Q: What does Boltzmann equation in r2SCAN give for In2Mg3S6 (R3)?
A: The relative coherence contribution to the lattice thermal conductivity at 300 K (BTE, r2SCAN) is 2.73 %, the ratio of maximum to minimum directional lattice thermal conductivity at 300 K from the Boltzmann transport equation with the r2SCAN functional is 1.16, the worst-direction phonon thermal conductivity kph at 300 K (Boltzmann transport, r2SCAN) is 4.17 W/(m K), the r2SCAN Boltzmann-equation mean phonon linewidth relative to frequency at 300 K is 1.35 %, the Tr(κL)/3 at 300 K from DFT (r2SCAN) and the Boltzmann transport equation is 4.39 W/(m K) and the average lattice thermal conductivity at 300 K for a grain size of 20 nm (r2SCAN) is 1.45 W/(m K).

Q: What does Boltzmann equation in r2SCAN+rVV10 give for CdGeIn2N4 (I-42m)?
A: The relative coherence contribution to the lattice thermal conductivity at 300 K (BTE, r2SCAN) is 0.33 %, the ratio of maximum to minimum directional lattice thermal conductivity at 300 K from the Boltzmann transport equation with the r2SCAN functional is 1.13, the worst-direction phonon thermal conductivity kph at 300 K (Boltzmann transport, r2SCAN) is 33.64 W/(m K), the r2SCAN Boltzmann-equation mean phonon linewidth relative to frequency at 300 K is 0.51 % and the Tr(κL)/3 at 300 K from DFT (r2SCAN) and the Boltzmann transport equation is 36.54 W/(m K).